DFT results

compound	space group	functional	result
AgZnAsO4	I-4	r2SCANh+SOC	calculated smallest direct gap 2.912 eV
Li2TlBiO4	I-42m	HISS+SOC	calculated smallest direct gap 2.629 eV; hole mass (harmonic mean over directions) 0.860 m_e; elastic constant C11 190.0 GPa; elastic constant C12 69.23 GPa; elastic constant C13 58.69 GPa; elastic constant C33 48.97 GPa